When a neutral H interstitial defect in Mg2Ni3In3 (P63/mcm, hexagonal) (32-atom supercell) is calculated with r²SCAN, the largest host-atom relaxation distance is 0.223 Å. When Ca3F7 (C2/m, monoclinic) is calculated with r²SCAN, the net magnetization is 0.092 T.